First-principles data

## Na2FeGeS4 (I-4)
r²SCAN results
magnetisation: 0.25 T

## Co2CrV3(PO4)6 (P1)
r2SCAN+U results
magnetisation: 0.35 T

## Mg2Ti4O9 (P-3c1)
r2SCAN+U results
magnetisation: 0.15 T

## Rb2U2TiSe6 (C2/m)
r2SCAN+rVV10 results
magnetisation: 0.20 T
spin polarisation at Fermi level: 100 %